Computed values

We ran DFT-r2SCAN on RhNi6Li2H9 in P-31m and found that its 300 K resistivity of 8-nm-wide square nanowires calculated with the r²SCAN functional is 27.4 uOhm cm.
When Ni3Si4 in R-3m is calculated with DFT-r2SCAN, the 300 K resistivity of 8-nm-wide square nanowires calculated with the r²SCAN functional is 17.0 uOhm cm.